DFT results

With GGA-PBEsol, we obtain for Au2SnSb2 (R-3m) a conventional cell volume (hexagonal axes, 15 atoms) of 352.6 Å³.

Calculations on tetragonal thallium cadmium tin telluride Tl₂CdSnTe₄ (I4̄2m, #121) with r2SCAN+rVV10 yield a conventional cell volume of 525.3 Å³, a number of atoms in the cell of 16 and a volume per atom of 32.83 Å³.

With GGA-PBEsol, we obtain for trigonal BaLa intermetallic (P3̄m1, #164) a conventional cell volume of 174.9 Å³ and a number of atoms in the cell of 4.

Calculations on monoclinic titanium niobium arsenide Ti₃NbAs₅ (C2/m, #12) with r2SCAN+rVV10 yield a conventional cell volume of 639.4 Å³ and a number of formula units Z of 4.

With GGA-PBEsol, we obtain for CsCl-type RhIn a conventional cell volume of 32.47 Å³ and a number of formula units Z of 1.

With GGA-PBEsol, we obtain for PtCo2CuAl4 (I4/mmm) a conventional cell volume of 200.6 Å³, a number of formula units Z of 2 and a volume per atom of 12.54 Å³.

With r²SCAN, we obtain for HfTiC2 (R-3m) a conventional cell volume (hexagonal axes) of 136.1 Å³ and a number of formula units Z of 3.

Calculations on monoclinic MgCo₄(TeO₃)₄Br₂ (C2/c, #15) with r2SCAN+U+rVV10 yield a conventional cell volume (Z = 4) of 1426 Å³.

With MACE-MPA-0 (machine-learned potential), we obtain for Sr2MnReO6 (Fm-3m) a conventional cell volume (40 atoms) of 539.2 Å³.

Calculations on elpasolite Rb₂KGaF₆ (Fm3̄m, #225) with r²SCAN yield a conventional cell volume (40 atoms) of 679.2 Å³ and a volume per atom of 16.98 Å³.

With GGA-PBEsol, we obtain for scheelite-type SrMoO4 (I41/a) a conventional cell volume (24 atoms) of 344.6 Å³.

Calculations on monoclinic barium molybdenum oxide BaMo₂O₆ (C2/c, #15) with r2SCAN+rVV10 yield a conventional cell volume of 460.4 Å³ and a number of atoms in the cell of 36.

With GGA-PBE, we obtain for tetragonal barium strontium tungsten oxide BaSrW₂O₆ (P4/mmm, #123) a conventional cell volume of 131.3 Å³ and a number of atoms in the cell of 10.

Calculations on monoclinic NiTeO₄ (P2₁/c, #14) with r2SCAN+U yield a conventional cell volume of 132.2 Å³ and a number of formula units Z of 2.

With HSE06+D3, we obtain for rhombohedral Hg₃(BF₄)₂F₄ (R3̄, #148) a conventional cell volume (hexagonal axes, 102 atoms) of 1393 Å³.

With r²SCAN, we obtain for monoclinic barium lanthanum sulfide BaLa₂S₄ (Pm, #6) a conventional cell volume (Z = 1) of 233.2 Å³.

Calculations on Sc2LuAlO6 (P-6m2) with r²SCAN yield a conventional cell volume of 120.5 Å³ and a number of atoms in the cell of 10.

With GGA-PBE, we obtain for tetragonal copper cadmium sulfide CuCdS₂ (P4̄m2, #115) a conventional cell volume (4 atoms) of 86.45 Å³.

With PET-MAD-S 1.6 (machine-learned potential), we obtain for Zr2Ag (I4/mmm) a conventional cell volume of 128.4 Å³ and a number of atoms in the cell of 6.

With GGA-PBEsol, we obtain for Li2CuBi (Fm-3m) a conventional cell volume (Z = 4) of 262.8 Å³.

With optPBE-vdW, we obtain for RuPt2Ag (P4/mmm) a conventional cell volume (Z = 1) of 63.36 Å³ and a volume per atom of 15.84 Å³.

Calculations on trigonal hafnium tantalum niobium oxide Hf₉Ta₂NbO₃ (P3̄m1, #164) with r²SCAN yield a conventional cell volume (15 atoms) of 260.4 Å³.

With CHGNet 0.3.0 (machine-learned potential), we obtain for Pb2SrIrO6 (Fm-3m) a conventional cell volume of 631.6 Å³, a number of formula units Z of 4 and a volume per atom of 15.79 Å³.

With r²SCAN, we obtain for tetragonal titanium tantalum oxide TiTa₂O₆ (P4₂/mnm, #136) a conventional cell volume of 208.6 Å³ and a number of atoms in the cell of 18.

With r²SCAN, we obtain for tetragonal thallium lead telluride Tl₄PbTe₃ (I4/mcm, #140) a conventional cell volume of 1070 Å³, a number of atoms in the cell of 32 and a volume per atom of 33.43 Å³.

Calculations on rhombohedral palladium tin fluoride PdSnF₆ (R3̄, #148) with GGA-PBE yield a conventional cell volume (hexagonal axes) of 372.7 Å³, a number of atoms in the cell of 24 and a volume per atom of 15.53 Å³.

With HSE, we obtain for cubic TiRh₂Al intermetallic (Fm3̄m, #225) a conventional cell volume of 222.1 Å³ and a number of atoms in the cell of 16.

Calculations on hexagonal tungsten molybdenum sulfide W₃MoS₈ (P6̄m2, #187) with LDA yield a conventional cell volume of 204.4 Å³, a number of formula units Z of 1 and a volume per atom of 17.04 Å³.

Calculations on rhombohedral In₅P₃As₂ (R3m, #160) with GGA-PBE yield a conventional cell volume (hexagonal axes) of 830.5 Å³ and a number of atoms in the cell of 30.

Calculations on cubic HfPdCu₄ intermetallic (F4̄3m, #216) with r²SCAN yield a conventional cell volume of 319.0 Å³, a number of atoms in the cell of 24 and a volume per atom of 13.29 Å³.

Calculations on orthorhombic InB₄N₅ (Imm2, #44) with r²SCAN yield a conventional cell volume (Z = 2) of 146.9 Å³.

With r²SCAN, we obtain for tetragonal cadmium zinc sulfide Cd₄ZnS₅ (I4̄, #82) a conventional cell volume of 481.6 Å³, a number of atoms in the cell of 20 and a volume per atom of 24.08 Å³.